First-principles data

Within PBE, CoCrO4 (Cmcm, #63) is found to have a conventional cell volume (24 atoms) of 283.6 Å³.

MoCo3SiGe3 (P1, #1) was studied in r²SCAN, where its conventional cell volume equals 102.7 Å³ and its number of atoms in the cell equals 8.

Within r²SCAN, SrCaMgSi2O7 (P21, #4) is found to have a conventional cell volume of 318.5 Å³ and a number of atoms in the cell of 24.

Within PBEsol, Hf5TiIn2 (C222) is found to have a conventional cell volume (16 atoms) of 328.7 Å³ and a volume per atom of 20.54 Å³.

Within r2SCAN+rVV10, NbI2BrCl (Pmmm, #47) is found to have a conventional cell volume of 646.8 Å³, a number of formula units Z of 4 and a volume per atom of 32.34 Å³.

SiGe3O8 (P-4, #81) was studied in HSE06, where its conventional cell volume equals 193.4 Å³ and its number of formula units Z equals 1.

Within r²SCAN, Th2Ge3Sb (Amm2, #38) is found to have a conventional cell volume (Z = 2) of 296.0 Å³.

Hg3CdS4 (P-43m, #215) was studied in MS1, where its conventional cell volume equals 209.0 Å³, its number of formula units Z equals 1 and its volume per atom equals 26.12 Å³.

RuTe2 (Pa-3) was studied in PET-OMAD-S (machine-learned potential), where its conventional cell volume equals 261.7 Å³ and its number of atoms in the cell equals 12.

Y6PdIn2 (P-62m, #189) was studied in MACE-MPA-0 (machine-learned potential), where its conventional cell volume equals 255.9 Å³ and its number of formula units Z equals 1.

CsTiF5 (Pnma, #62) was studied in r2SCAN+rVV10, where its conventional cell volume equals 477.7 Å³ and its number of formula units Z equals 4.

Cs2TlRhCl6 (Fm-3m, #225) was studied in PBEsol, where its conventional cell volume (40 atoms) equals 1161 Å³.

Within r2SCAN+rVV10, Hg4SeS3 (P-43m, #215) is found to have a conventional cell volume of 211.4 Å³, a number of formula units Z of 1 and a volume per atom of 26.42 Å³.

GdBO3 (P21, #4) was studied in r2SCAN+rVV10, where its conventional cell volume equals 116.4 Å³, its number of formula units Z equals 2 and its volume per atom equals 11.64 Å³.

FeMoCo16 (C2/m, #12) was studied in MACE-MPA-0 (machine-learned potential), where its conventional cell volume (36 atoms) equals 402.8 Å³.

Within vdW-DF-cx, CeRh3 (Pm-3m, #221) is found to have a conventional cell volume (4 atoms) of 64.44 Å³.

Li11Si6As5Te22 (C2) was studied in r2SCAN+rVV10, where its conventional cell volume equals 2486 Å³ and its number of formula units Z equals 2.

Ca2CdO3 (P-3m1) was studied in LAK, where its conventional cell volume equals 83.70 Å³ and its number of atoms in the cell equals 6.

Within r2SCAN+D3(BJ), As2Se3 (P-3m1) is found to have a conventional cell volume of 116.1 Å³ and a number of formula units Z of 1.

Y3Ni2Ag3 (P-62m, #189) was studied in PET-OMAD-S (machine-learned potential), where its conventional cell volume (8 atoms) equals 156.8 Å³.

YInS3 (R3c, #161) was studied in LDA, where its conventional cell volume (hexagonal axes, Z = 6) equals 683.2 Å³.

Within MACE-MPA-0+D3(BJ) (machine-learned potential), ZnAl4As4S (R3m, #160) is found to have a conventional cell volume (hexagonal axes, Z = 3) of 665.0 Å³ and a volume per atom of 22.17 Å³.

ZrCuSi2 (P4/nmm, #129) was studied in PET-MAD-S 1.6 (machine-learned potential), where its conventional cell volume (8 atoms) equals 123.9 Å³.

Within MACE-MPA-0+D3(BJ) (machine-learned potential), WMoS3Se (P3m1) is found to have a conventional cell volume (6 atoms) of 110.4 Å³.